| Formula | Space group | Case | Functional | Remark | Result |
|---|---|---|---|---|---|
| trigonal W3MoS2Se6 | P3m1, #156 | (0001) in-plane biaxial strain of +1.5% | GFN1-xTB (tight binding) | doubtful: it relaxed to a cell whose proportions differ from the given one's by over 8% | elastic strain energy 5.021 meV atom⁻¹; average in-plane stress (σxx + σyy)/2 (tensile > 0) 2.829 GPa |
| rhombohedral aluminum monoxycarbide | R-3m, #166 | (11-20) in-plane biaxial strain of +3% | vdW-DF | - | elastic strain energy 20.07 meV atom⁻¹; average in-plane stress (σxx + σyy)/2 (tensile > 0) 9.499 GPa |
| rock-salt cadmium(II) sulfide | Fm-3m, #225 | +4.5% [001] uniaxial strain | PBEsol+D3(BJ) | - | elastic strain energy 13.40 meV atom⁻¹; tension-positive uniaxial stress 4.874 GPa |
| rhombohedral KNa2Au3P2 | R-3m, #166 | +4.5% [1-100]/[0001] shear strain | PET-MAD-S 1.6 (machine-learned potential) | - | elastic strain energy 2.350 meV atom⁻¹; shearing stress 0.724 GPa |
| akimotoite (MgSiO3) | R-3 | -1.5% biaxial strain in the (11-20) plane | PET-OMAD-S+D3(BJ) (machine-learned potential) | - | elastic strain energy 5.274 meV atom⁻¹; average in-plane stress (σxx + σyy)/2 (tensile > 0) -6.654 GPa |
| orthorhombic MgZn4Se4Te | Imm2, #44 | (001) in-plane biaxial strain of -2.4% | DFT-PBEsol | - | elastic strain energy 6.576 meV atom⁻¹; average in-plane stress (σxx + σyy)/2 (tensile > 0) -1.778 GPa |
| indium(III) antimonide | - | +1.2% [001] uniaxial strain | BEEF-vdW | - | elastic strain energy 0.538 meV atom⁻¹; tension-positive uniaxial stress 0.386 GPa |
| B3 beryllium telluride | - | +6.75% [110]/[001] shear strain | MACE-MPA-0 (machine-learned potential) | - | elastic strain energy 16.88 meV atom⁻¹; shearing stress 3.439 GPa |
| orthorhombic Na2LiTlI4 | Cmmm, #65 | (010) in-plane biaxial strain of -0.5% | DFT (r2SCAN) | - | elastic strain energy 0.208 meV atom⁻¹; average in-plane stress (σxx + σyy)/2 (tensile > 0) -0.196 GPa |
| cubic Cs2NaIrCl6 | Fm-3m, #225 | under uniaxial strain of +1.6% in the [110] direction, other dimensions fixed | vdW-DF3-opt2 | - | elastic strain energy 0.875 meV atom⁻¹; tension-positive uniaxial stress 0.685 GPa |
| Zn6S3Se2Te | R3m | +4.5% shear strain between [0001] and [1-100] | Stillinger-Weber (force field) | - | elastic strain energy 4.117 meV atom⁻¹; shearing stress 1.306 GPa |
| tetragonal Ti2Pt2GeSi | P-4m2, #115 | (001) in-plane biaxial strain of -2.4% | DFT-PBEsol | - | elastic strain energy 13.01 meV atom⁻¹; average in-plane stress (σxx + σyy)/2 (tensile > 0) -4.973 GPa |
| monoclinic CoPt3 | C2/m, #12 | (001) in-plane biaxial strain of +2.4% | PET-OMat-S (machine-learned potential) | - | elastic strain energy 14.88 meV atom⁻¹; average in-plane stress (σxx + σyy)/2 (tensile > 0) 6.587 GPa |
| YScIn2N4 | I-4m2 | +1.5% biaxial strain in the (001) plane | SevenNet-l3i5 (machine-learned potential) | - | elastic strain energy 4.462 meV atom⁻¹; average in-plane stress (σxx + σyy)/2 (tensile > 0) 3.539 GPa |
| orthorhombic SnSi3 | Pmmn, #59 | -4.5% [010] uniaxial strain | WC | - | elastic strain energy 19.36 meV atom⁻¹; tension-positive uniaxial stress -5.932 GPa |
| tetragonal BeCdGe2As4 | I-4, #82 | -2% [001] uniaxial strain | DFT-PBEsol | - | elastic strain energy 1.942 meV atom⁻¹; tension-positive uniaxial stress -1.372 GPa |
| monoclinic Al4PAsSb2 | Cm, #8 | under uniaxial strain of +3% in the [001] direction, other dimensions fixed | DFT (r2SCAN) | - | elastic strain energy 8.690 meV atom⁻¹; tension-positive uniaxial stress 3.599 GPa |
| SrCa5O6 | C2/m | -1% biaxial strain in the (001) plane | DFT (r2SCAN) | - | elastic strain energy 2.152 meV atom⁻¹; average in-plane stress (σxx + σyy)/2 (tensile > 0) -2.433 GPa |
| Bi2WO6 | Aea2 | +1% biaxial strain in the (100) plane | MACE-MPA-0 (machine-learned potential) | - | elastic strain energy 1.061 meV atom⁻¹; average in-plane stress (σxx + σyy)/2 (tensile > 0) 1.115 GPa |
| rhombohedral aluminium carbide | R-3m, #166 | under uniaxial strain of -4.5% in the [1-100] direction, other dimensions fixed | optB88-vdW | - | elastic strain energy 26.05 meV atom⁻¹; tension-positive uniaxial stress -16.53 GPa |
| Ti3MoAl2 | P-3m1 | +0.75% uniaxial strain along [0001] | MS-B86bl | - | elastic strain energy 0.457 meV atom⁻¹; tension-positive uniaxial stress 1.493 GPa |
| hexagonal TlGaSeTe | P-6m2, #187 | (0001) in-plane biaxial strain of -4.5% | rev-vdW-DF2 | doubtful | elastic strain energy 1.582 meV atom⁻¹ |
| monoclinic ZnCdHg4S2Se4 | Cm, #8 | (100) in-plane biaxial strain of +3% | PET-MAD-S 1.6 (machine-learned potential) | - | elastic strain energy 11.36 meV atom⁻¹; average in-plane stress (σxx + σyy)/2 (tensile > 0) 2.227 GPa |
| tetragonal Cs2LiAuF6 | I4/mmm, #139 | +6.75% [110]/[001] shear strain | MACE-MPA-0 (machine-learned potential) | - | elastic strain energy 3.114 meV atom⁻¹; shearing stress 0.748 GPa |
| MgZnIn4O8 | F-43m | -0.75% uniaxial strain along [111] | PET-OMAD-S (machine-learned potential) | - | elastic strain energy 0.402 meV atom⁻¹; tension-positive uniaxial stress -1.311 GPa |
| tetragonal In2SbAs | P-4m2, #115 | +1% [110] uniaxial strain | SevenNet-l3i5+D3(BJ) (machine-learned potential) | - | elastic strain energy 0.306 meV atom⁻¹; tension-positive uniaxial stress 0.316 GPa |
| hcp cobalt | P63/mmc, #194 | -1.6% [1-100] uniaxial strain | MACE-MPA-0 (machine-learned potential) | - | elastic strain energy 2.239 meV atom⁻¹; tension-positive uniaxial stress -4.166 GPa |
| monoclinic CdZn2SeTe2 | P2, #3 | -1.2% [010] uniaxial strain | PET-OMAD-S (machine-learned potential) | - | elastic strain energy 0.553 meV atom⁻¹; tension-positive uniaxial stress -0.596 GPa |
| rhombohedral magnesium telluride | R-3m, #166 | -2% [11-20] uniaxial strain | r2SCAN+rVV10 | - | elastic strain energy 1.544 meV atom⁻¹; tension-positive uniaxial stress -0.756 GPa |
| cubic LiScC | F-43m, #216 | +2% [111] uniaxial strain | DFT-PBEsol | - | elastic strain energy 1.737 meV atom⁻¹; tension-positive uniaxial stress 2.413 GPa |
| orthorhombic Ba2SrO3 | Immm, #71 | -1.5% [010] uniaxial strain | rigid-ion Morse (force field) | - | elastic strain energy 1.993 meV atom⁻¹; tension-positive uniaxial stress -2.254 GPa |
| monoclinic HfO2 | P21/c | -1.2% uniaxial strain along [100] | PET-MAD-S 1.6 (machine-learned potential) | - | elastic strain energy 1.235 meV atom⁻¹; tension-positive uniaxial stress -2.783 GPa |